First-principles data

According to DFT (r2SCAN), ZrHfBa₂Sb₄ [P2/m, no. 10] has a conventional cell volume of 259.9 Å³ and a number of atoms in the cell of 8.
At the DFT-PBEsol level, perovskite YGaO3 [Pnma] shows a volume of the unit cell (20 atoms) of 218.8 Å³.
At the PET-OMat-S (machine-learned potential) level, K4ZnP2 [R-3m] shows a unit cell volume (hexagonal axes) of 734.0 Å³ and a number of atoms in the cell of 21.
At the Stillinger-Weber (force field) level, ZnCdSe₂ [R3m, no. 160] shows a unit cell volume (hexagonal axes) of 301.0 Å³, a number of formula units Z of 3 and a volume per atom of 25.08 Å³.